First-principles data

triclinic Rb2In2(Te4O10)(TeO3)2 in P-1
functional: RPBE
volume of the conventional unit cell (Z = 1): 523.6 Å³

triclinic SrWON2 in P1
functional: r²SCAN
unit cell volume (Z = 12): 772.8 Å³

chalcopyrite cadmium silicon arsenide
functional: HSE06+D3
conventional cell volume: 368.0 Å³
number of formula units Z: 4
volume per atom: 23.00 Å³

rhombohedral La2Ir3Ge in R-3m
functional: PET-OMat-S (machine-learned potential)
volume of the conventional unit cell (hexagonal axes): 348.1 Å³
number of atoms in the cell: 18
volume per atom: 19.34 Å³